First-principles data

Calculations on Pb₂ZnI₆ [#162] with rev-vdW-DF2 yield a unit cell volume of 372.8 Å³ and a number of atoms in the cell of 9.

Calculations on TiIn2C [C2] with DFT-r2SCAN yield a unit cell volume (Z = 24) of 1756 Å³.

Calculations on CuIn₂AsS₂ [#119] with DFT-PBEsol yield a unit cell volume (12 atoms) of 277.3 Å³.

With DFT-HSE06, we obtain for CoAgSn₆ [#148] a cell volume V (hexagonal axes) of 579.3 Å³ and a number of formula units Z of 3.